Calculated properties

DFT-r2SCAN run on SrCo3Ga2 (P6/mmm, #191) finished: absorption cross section per unit volume of a small sphere in water from 400 to 700 nm = 21 μm²/μm³, absorption cross section per unit volume of a small sphere in water from 700 to 1350 nm = 6.5 μm²/μm³
DFT-r2SCAN run on Sr2Au3In5 (Cmc2_1, #36) finished: Sr 4d projected DOS at the Fermi level (states/eV per Sr atom) = 0.41, Au 5d projected DOS at the Fermi level (states/eV per Au atom) = 0.069, In 5s projected DOS at the Fermi level (states/eV per In atom) = 0.065, In 5p projected DOS at the Fermi level (states/eV per In atom) = 0.43
OFR2 run on CoPd2 (Cmcm, #63), ↑↓↑↓ spin order finished: net spin moment = 0.0 μB/atom
DFT-r2SCAN run on La2Te4SO14 (P-1, #2) finished: bulk modulus K = 42 GPa